DFT results

| Compound | Symmetry | Theory | Remark | Magnetic moment per formula unit [μB] |
|---|---|---|---|---|
| SmOs2B2 | Fddd | r2SCAN | 4f moments left out | 0.00 |
| θ-TaN | P-6m2 | r2SCAN | - | 0.00 |
| La7AsCl12 | R-3 | r²SCAN+rVV10 | - | 0.23 |
| alacranite (As8S9) | P2/c | r²SCAN+rVV10 | - | 0.00 |
| MnRh2Al | P4/mmm | r2SCAN | other calculations of this phase find no net moment | 4.34 |
| Li3Nb6O11 | P-3m1 | r2SCAN | the magnetic order is undecided | 3.0 |
| FeNbS4 | P-6m2 | vdW-DF2 | another spin order may be lower | 1.55 |
| K2BaNb2O7 | I4/mmm | r2SCAN | - | 0.00 |
| Ag3Sb | I4/mmm | r2SCAN | - | 0.00 |
| Sr3Hf2O7 | Ccce | r²SCAN+rVV10 | - | 0.00 |
| Cs2NaGdHF5 | I4mm | r2SCAN | the magnetic order is undecided | 7.0 |
| FeMoAs2 | Pmn21 | PBE | another spin order may be lower | 2.03 |
| Rb2Nb3Tc3Te6 | Pm | r2SCAN | - | 0.00 |
| Pt5CoAl4 | P4/mmm | r2SCAN | another spin order may be lower | 2.21 |
| MgV2O4 | R3m | HSE06 | not the ground state | 4.00 |
| Zr3NbMn4 | Pmmm | r2SCAN | another spin order may be lower | 1.90 |